First-principles data

tetragonal Zn2SiSe4 (I-42m, No. 121), n-type carriers
functional: r²SCAN + spin-orbit coupling
thermopower at 600 K for a doping level of 1e+18 cm⁻³: -401 μV/K
thermopower at 600 K for a doping level of 1e+19 cm⁻³: -212 μV/K
thermopower at 600 K for a doping level of 1e+20 cm⁻³: -80 μV/K

orthorhombic rubidium strontium phosphate (Pnma, No. 62), positive charge carriers (holes)
functional: r²SCAN + spin-orbit coupling
thermopower at 600 K for a doping level of 1e+18 cm⁻³: 793 μV/K
thermopower at 600 K for a doping level of 1e+19 cm⁻³: 595 μV/K
thermopower at 600 K for a doping level of 1e+20 cm⁻³: 398 μV/K
thermopower at 600 K for a doping level of 1e+21 cm⁻³: 210 μV/K

orthorhombic SnMgAsP (I212121, No. 24), n-type carriers
functional: r²SCAN + spin-orbit coupling
thermopower at 600 K for a doping level of 1e+18 cm⁻³: -347 μV/K
thermopower at 600 K for a doping level of 1e+19 cm⁻³: -177 μV/K
thermopower at 600 K for a doping level of 1e+20 cm⁻³: -140 μV/K
thermopower at 600 K for a doping level of 1e+21 cm⁻³: -105 μV/K

monoclinic calcium peroxide (C2/c, No. 15), positive charge carriers (holes)
functional: HSE06 + spin-orbit coupling
thermopower at 600 K for a doping level of 1e+18 cm⁻³: 814 μV/K
thermopower at 600 K for a doping level of 1e+19 cm⁻³: 616 μV/K
thermopower at 600 K for a doping level of 1e+20 cm⁻³: 418 μV/K
thermopower at 600 K for a doping level of 1e+21 cm⁻³: 224 μV/K

tetragonal WBa2S5 (I4mm, No. 107), n-type carriers
functional: r²SCAN + spin-orbit coupling
remark: The undoped crystal's own electrons and holes change the coefficient by 10 μV/K or more up to 10¹⁸ per cm³ at 600 K and up to 10¹⁹ at 900 K, and the second set's often at heavier doping and lower temperature too. Those values hang on the gap, and on giving electrons and holes the same relaxation time. r2SCAN usually makes a gap too narrow. HSE06 gives these bands a gap of 1.20 eV
thermopower at 600 K for a doping level of 1e+18 cm⁻³: -566 μV/K
thermopower at 600 K for a doping level of 1e+19 cm⁻³: -396 μV/K
thermopower at 600 K for a doping level of 1e+20 cm⁻³: -208 μV/K
thermopower at 600 K for a doping level of 1e+21 cm⁻³: -72 μV/K

tetragonal Pt4TiHf2Sb4 (I-42m, No. 121), n-type carriers
functional: r²SCAN + spin-orbit coupling
remark: The undoped crystal's own electrons and holes change the coefficient by 10 μV/K or more up to 10¹⁸ per cm³ at 900 K, and the second set's often at heavier doping and lower temperature too. Those values hang on the gap, and on giving electrons and holes the same relaxation time. HSE06 gives these bands a gap of 1.19 eV
thermopower at 600 K for a doping level of 1e+18 cm⁻³: -558 μV/K
thermopower at 600 K for a doping level of 1e+19 cm⁻³: -366 μV/K
thermopower at 600 K for a doping level of 1e+20 cm⁻³: -216 μV/K
thermopower at 600 K for a doping level of 1e+21 cm⁻³: -138 μV/K

monoclinic Tl4GeS4 (Cc, No. 9), positive charge carriers (holes)
functional: HSE06 + spin-orbit coupling
thermopower at 600 K for a doping level of 1e+18 cm⁻³: 715 μV/K
thermopower at 600 K for a doping level of 1e+19 cm⁻³: 517 μV/K
thermopower at 600 K for a doping level of 1e+20 cm⁻³: 318 μV/K
thermopower at 600 K for a doping level of 1e+21 cm⁻³: 113 μV/K

monoclinic NaCl·2H2O (P21/c, No. 14), n-type carriers
functional: r²SCAN + spin-orbit coupling
thermopower at 600 K for a doping level of 1e+18 cm⁻³: -489 μV/K
thermopower at 600 K for a doping level of 1e+19 cm⁻³: -294 μV/K
thermopower at 600 K for a doping level of 1e+20 cm⁻³: -121 μV/K

monoclinic Al2Ag2TeS3 (C2, No. 5), positive charge carriers (holes)
functional: HSE06 + spin-orbit coupling
thermopower at 600 K for a doping level of 1e+18 cm⁻³: 782 μV/K
thermopower at 600 K for a doping level of 1e+19 cm⁻³: 584 μV/K
thermopower at 600 K for a doping level of 1e+20 cm⁻³: 386 μV/K
thermopower at 600 K for a doping level of 1e+21 cm⁻³: 188 μV/K

Na2PdH2 (I4/mmm), electrons
functional: HSE06 + spin-orbit coupling
thermopower at 600 K for a doping level of 1e+18 cm⁻³: -50 μV/K
thermopower at 600 K for a doping level of 1e+19 cm⁻³: -50 μV/K
thermopower at 600 K for a doping level of 1e+20 cm⁻³: -54 μV/K
thermopower at 600 K for a doping level of 1e+21 cm⁻³: -41 μV/K

orthorhombic BiCa4NTe (Cmcm, No. 63), positive charge carriers (holes)
functional: r²SCAN + spin-orbit coupling
remark: The undoped crystal's own electrons and holes change the coefficient by 10 μV/K or more up to 10¹⁸ per cm³ at 900 K, and the second set's often at heavier doping and lower temperature too. Those values hang on the gap, and on giving electrons and holes the same relaxation time. r2SCAN usually makes a gap too narrow. HSE06 gives these bands a gap of 0.87 eV
thermopower at 600 K for a doping level of 1e+18 cm⁻³: 446 μV/K
thermopower at 600 K for a doping level of 1e+19 cm⁻³: 262 μV/K
thermopower at 600 K for a doping level of 1e+20 cm⁻³: 122 μV/K

Ag4P2S7 (C2/c), electrons
functional: HSE06 + spin-orbit coupling
thermopower at 600 K for a doping level of 1e+18 cm⁻³: -599 μV/K
thermopower at 600 K for a doping level of 1e+19 cm⁻³: -401 μV/K
thermopower at 600 K for a doping level of 1e+20 cm⁻³: -212 μV/K

B2 GaRh, positive charge carriers (holes)
functional: HSE06 + spin-orbit coupling
thermopower at 600 K for a doping level of 1e+18 cm⁻³: -6 μV/K
thermopower at 600 K for a doping level of 1e+19 cm⁻³: -6 μV/K
thermopower at 600 K for a doping level of 1e+20 cm⁻³: -6 μV/K
thermopower at 600 K for a doping level of 1e+21 cm⁻³: -6 μV/K

SnP2Se3S3 (R3), holes
functional: r²SCAN + spin-orbit coupling
remark: The undoped crystal's own electrons and holes change the coefficient by 10 μV/K or more up to 10¹⁸ per cm³ at 900 K, and the second set's often at heavier doping and lower temperature too. Those values hang on the gap, and on giving electrons and holes the same relaxation time. r2SCAN usually makes a gap too narrow. HSE06 gives these bands a gap of 1.51 eV
thermopower at 600 K for a doping level of 1e+18 cm⁻³: 694 μV/K
thermopower at 600 K for a doping level of 1e+19 cm⁻³: 496 μV/K
thermopower at 600 K for a doping level of 1e+20 cm⁻³: 298 μV/K
thermopower at 600 K for a doping level of 1e+21 cm⁻³: 110 μV/K

orthorhombic CaCl2 (Pnnm), holes
functional: HSE06 + spin-orbit coupling
thermopower at 600 K for a doping level of 1e+18 cm⁻³: 822 μV/K
thermopower at 600 K for a doping level of 1e+19 cm⁻³: 624 μV/K
thermopower at 600 K for a doping level of 1e+20 cm⁻³: 427 μV/K
thermopower at 600 K for a doping level of 1e+21 cm⁻³: 240 μV/K

monoclinic Ga4SiO8 (C2/m, No. 12), n-type carriers
functional: HSE06 + spin-orbit coupling
thermopower at 600 K for a doping level of 1e+18 cm⁻³: -440 μV/K
thermopower at 600 K for a doping level of 1e+19 cm⁻³: -246 μV/K
thermopower at 600 K for a doping level of 1e+20 cm⁻³: -89 μV/K

tetragonal InCd2AgSe4 (I-42m, No. 121), n-type carriers
functional: HSE06 + spin-orbit coupling
thermopower at 600 K for a doping level of 1e+18 cm⁻³: -303 μV/K
thermopower at 600 K for a doping level of 1e+19 cm⁻³: -131 μV/K

Mg3Cu2Zn2P4 (P-3m1), electrons
functional: HSE06 + spin-orbit coupling
thermopower at 600 K for a doping level of 1e+18 cm⁻³: -12 μV/K
thermopower at 600 K for a doping level of 1e+19 cm⁻³: -74 μV/K
thermopower at 600 K for a doping level of 1e+20 cm⁻³: -171 μV/K
thermopower at 600 K for a doping level of 1e+21 cm⁻³: -49 μV/K